Computed values

* InMn₂O₆Ta [#146]: HISS cell volume (hexagonal axes, 30 atoms) 351.7 Å³
* SnO2 [Fd-3m]: optB88-vdW cell volume (24 atoms) 707.7 Å³
* AlB₂N₆Sc₃ [#38]: rev-vdW-DF2 cell volume 275.2 Å³, number of formula units Z 2
* Ba₂STe [#123]: vdW-DF3-opt1 cell volume 150.1 Å³, number of formula units Z 1, volume per atom 37.53 Å³
* AuPdPt₄ [#123]: r2SCAN meta-GGA cell volume (6 atoms) 93.48 Å³
* wurtzite copper(I) chloride: GGA-PBE cell volume (Z = 2) 79.90 Å³
* Br₃CdCs₂I [#9]: r2SCAN+rVV10 cell volume 1182 Å³, number of atoms in the cell 28
* AgAuTa₁₆ [#12]: PET-MAD-S 1.6 (machine-learned potential) cell volume 644.1 Å³, number of atoms in the cell 36, volume per atom 17.89 Å³